Computed values

r2SCAN meta-GGA run on As3CaCu4 [P4/mmm] finished: reflectance at 450 nm = 43 %, reflectance at 550 nm = 42 %, reflectance at 633 nm = 37 %, reflectance at 650 nm = 37 %
r2SCAN meta-GGA run on Cu4ScZn8 [I4/mmm] finished: reflectance at 450 nm = 50 %, reflectance at 550 nm = 58 %, reflectance at 633 nm = 73 %, reflectance at 650 nm = 74 %
r2SCAN meta-GGA run on BBa2Ir2Sn2 [C2/m] finished: reflectance at 450 nm = 41 %, reflectance at 550 nm = 39 %, reflectance at 633 nm = 37 %, reflectance at 650 nm = 37 %
r2SCAN meta-GGA run on AgAl6Au12 [R-3] finished: reflectance at 450 nm = 66 %, reflectance at 550 nm = 69 %, reflectance at 633 nm = 71 %, reflectance at 650 nm = 72 %
r2SCAN meta-GGA run on C2V3 [P21/m] finished: reflectance at 450 nm = 48 %, reflectance at 550 nm = 55 %, reflectance at 633 nm = 57 %, reflectance at 650 nm = 57 %
r2SCAN meta-GGA run on Au6Zn [P4/mmm] finished: reflectance at 450 nm = 51 %, reflectance at 550 nm = 70 %, reflectance at 633 nm = 80 %, reflectance at 650 nm = 82 %
r2SCAN meta-GGA run on Co3CrN4 [I-42m] finished: reflectance at 450 nm = 55 %, reflectance at 550 nm = 56 %, reflectance at 633 nm = 54 %, reflectance at 650 nm = 54 %
r2SCAN meta-GGA run on CaGaIn2 [I4/mmm] finished: reflectance at 450 nm = 75 %, reflectance at 550 nm = 74 %, reflectance at 633 nm = 78 %, reflectance at 650 nm = 78 %
r2SCAN meta-GGA run on Au3Rb2Tl [Pmma] finished: reflectance at 450 nm = 49 %, reflectance at 550 nm = 53 %, reflectance at 633 nm = 56 %, reflectance at 650 nm = 56 %
r2SCAN meta-GGA run on La2Ni5C3 [P4/mbm] finished: reflectance at 450 nm = 42 %, reflectance at 550 nm = 42 %, reflectance at 633 nm = 47 %, reflectance at 650 nm = 48 %
r2SCAN+rVV10 run on AsBa3Pd6Sb2 [P-3m1] finished: reflectance at 450 nm = 36 %, reflectance at 550 nm = 38 %, reflectance at 633 nm = 44 %, reflectance at 650 nm = 45 %
r2SCAN meta-GGA run on Ca2Ge4Ir3Zn [P-4m2] finished: reflectance at 450 nm = 45 %, reflectance at 550 nm = 49 %, reflectance at 633 nm = 68 %, reflectance at 650 nm = 70 %
r2SCAN meta-GGA run on ScIr2B2 [I4/mmm] finished: reflectance at 450 nm = 46 %, reflectance at 550 nm = 43 %, reflectance at 633 nm = 44 %, reflectance at 650 nm = 43 %
r2SCAN+rVV10 run on GeRhSr2 [R3m] finished: reflectance at 450 nm = 51 %, reflectance at 550 nm = 41 %, reflectance at 633 nm = 60 %, reflectance at 650 nm = 64 %
r2SCAN meta-GGA run on AuPdPt3 [C2/m] finished: reflectance at 450 nm = 68 %, reflectance at 550 nm = 75 %, reflectance at 633 nm = 79 %, reflectance at 650 nm = 80 %
r2SCAN meta-GGA run on InRh6Y5 [Immm] finished: reflectance at 450 nm = 34 %, reflectance at 550 nm = 42 %, reflectance at 633 nm = 52 %, reflectance at 650 nm = 53 %
r2SCAN meta-GGA run on CTaTi3 [C2/m] finished: reflectance at 450 nm = 47 %, reflectance at 550 nm = 50 %, reflectance at 633 nm = 52 %, reflectance at 650 nm = 52 %
r2SCAN meta-GGA run on Au2Sr3Zn3 [Cmcm] finished: reflectance at 450 nm = 56 %, reflectance at 550 nm = 64 %, reflectance at 633 nm = 71 %, reflectance at 650 nm = 72 %
r2SCAN meta-GGA run on ordered Ag3In0.5Ga0.5 [P4/mmm] finished: reflectance at 450 nm = 68 %, reflectance at 550 nm = 88 %, reflectance at 633 nm = 88 %, reflectance at 650 nm = 88 %
r2SCAN meta-GGA run on Ru2Sc3Zr [P4/mmm] finished: reflectance at 450 nm = 45 %, reflectance at 550 nm = 49 %, reflectance at 633 nm = 54 %, reflectance at 650 nm = 53 %
r2SCAN meta-GGA run on CuMg14Zr [Amm2] finished: reflectance at 450 nm = 78 %, reflectance at 550 nm = 78 %, reflectance at 633 nm = 79 %, reflectance at 650 nm = 79 %
r2SCAN meta-GGA run on AlIr4Ta3 [P4/mmm] finished: reflectance at 450 nm = 52 %, reflectance at 550 nm = 50 %, reflectance at 633 nm = 45 %, reflectance at 650 nm = 43 %
r2SCAN meta-GGA run on Nb6PtW [I4/mmm] finished: reflectance at 450 nm = 60 %, reflectance at 550 nm = 64 %, reflectance at 633 nm = 68 %, reflectance at 650 nm = 68 %
r2SCAN meta-GGA run on Mg2SrZn2 [C2/m] finished: reflectance at 450 nm = 64 %, reflectance at 550 nm = 59 %, reflectance at 633 nm = 62 %, reflectance at 650 nm = 62 %
r2SCAN meta-GGA run on La3N3Ni2Si2 [I4/mmm] finished: reflectance at 450 nm = 33 %, reflectance at 550 nm = 29 %, reflectance at 633 nm = 25 %, reflectance at 650 nm = 25 %
r2SCAN meta-GGA run on Ga4In3Sn [Pmmn] finished: reflectance at 450 nm = 86 %, reflectance at 550 nm = 85 %, reflectance at 633 nm = 85 %, reflectance at 650 nm = 85 %
r2SCAN meta-GGA run on AuNb6V [Cmmm] finished: reflectance at 450 nm = 56 %, reflectance at 550 nm = 63 %, reflectance at 633 nm = 66 %, reflectance at 650 nm = 67 %
r2SCAN meta-GGA run on PrO [Fm-3m] finished: reflectance at 450 nm = 71 %, reflectance at 550 nm = 82 %, reflectance at 633 nm = 87 %, reflectance at 650 nm = 88 %
r2SCAN meta-GGA run on YNiSb [P63/mmc] finished: reflectance at 450 nm = 33 %, reflectance at 550 nm = 43 %, reflectance at 633 nm = 48 %, reflectance at 650 nm = 49 %
r2SCAN meta-GGA run on AuCCrSc2 [P4/mmm] finished: reflectance at 450 nm = 39 %, reflectance at 550 nm = 42 %, reflectance at 633 nm = 45 %, reflectance at 650 nm = 46 %
r2SCAN meta-GGA run on B3Zr2 [Cmcm] finished: reflectance at 450 nm = 48 %, reflectance at 550 nm = 48 %, reflectance at 633 nm = 50 %, reflectance at 650 nm = 50 %
r2SCAN meta-GGA run on Ga3PPt4Sr2 [P-4m2] finished: reflectance at 450 nm = 50 %, reflectance at 550 nm = 59 %, reflectance at 633 nm = 64 %, reflectance at 650 nm = 63 %